Calculated properties

MnP-type PtSi was studied in r²SCAN, where its magnetic moment per formula unit equals 0.00 μB.
Within r²SCAN, monoclinic BaY$_2$F$_8$ [C2/m] is found to have a total magnetic moment of 0.00 μB per formula unit.
TaFe3 [Fm-3m] was studied in GGA-PBE, where its total spin moment equals 5.03 μB per formula unit.
Within r²SCAN, V2Co4Ni3 [C2/m] is found to have a total spin moment per formula unit of 5.29 μB.
tetragonal MoRu$_4$Ga$_3$ [I4/mmm] was studied in r²SCAN, where its total spin moment equals 0.00 μB per formula unit.
Within r2SCAN+rVV10, BaScSb [P4/nmm] is found to have a net magnetisation of 1.9 μB per formula unit.
Within r²SCAN, triclinic CuNi$_2$O$_4$ [P$\bar{1}$] is found to have a total magnetic moment per formula unit of 1.00 μB.
cubic GdIr$_2$ [Fd$\bar{3}$m] was studied in vdW-DF-cx, where its total spin moment equals 7.0 μB/formula unit.